Zn3In2Ge3N8 in Cmm2, neutral Ge self-interstitial, pure-element reservoirs, 32-atom supercell | r2SCAN meta-GGA | energy of formation 3.97 eV
SrInP in P3m1, neutral P vacancy, 27-atom cell, from the pure elements | r2SCAN meta-GGA (remark: doubtful) | energy of formation 2.82 eV
K2BaCuN6O12 in Fmmm, neutral antisite Ba on the K sublattice, pure-element reservoirs, 44-atom supercell | r2SCAN+D3(BJ) (remark: doubtful: it includes the strain energy of another functional's geometry) | energy of formation -2.24 eV
Hf2Cr3Mn in R-3m, neutral Hf vacancy, pure-element reservoirs, 24-atom supercell | MACE-MPA-0 (machine-learned potential) | energy of formation 4.16 eV
Al4NP3 in Amm2, neutral Al vacancy (next to 4 P), pure-element reservoirs, 32-atom supercell | mBEEF (remark: doubtful: it includes the strain energy of another functional's geometry) | energy of formation 4.81 eV
VIrCoGa in F-43m, neutral Ga vacancy, pure-element reservoirs, 32-atom supercell | r2SCAN meta-GGA | energy of formation 2.83 eV
alpha-PbO2-type MnF2, neutral F vacancy, F-rich environment, 24 atoms per supercell | HSE06 hybrid DFT | energy of formation 5.89 eV
CuCrSe2 in R3m, neutral Se vacancy, under Se-rich growth conditions, 3a site at x = 0, y = 0, z = 0.4 | r2SCAN meta-GGA | energy of formation 2.49 eV
CsCuWTe4 in I-4, neutral Cu vacancy, Cu-rich chemical potentials | r2SCAN meta-GGA | energy of formation 1.19 eV
Hf6Pd7Ga16 in Fm-3m, neutral Ga vacancy, at (0.12, 0.12, 0.12), Wyckoff 32f, μ_Ga at the Ga-rich limit | r2SCAN meta-GGA (remark: ends as Pd on Ga's site beside a vacancy of Pd) | energy of formation 0.03 eV
stannite Cu2HgSnSe4, neutral Se vacancy, Se-rich chemical potentials | r2SCAN meta-GGA | energy of formation 1.58 eV
KCa2Fe4As4F2 in I4/mmm, neutral F vacancy, F-rich chemical potentials | r2SCAN meta-GGA (remark: Another defect let the crystal relax to a form that is 2 meV per atom lower, so the crystal may be unstable, though in a metal so small a gain may come from the sampling of k-points) | energy of formation 5.88 eV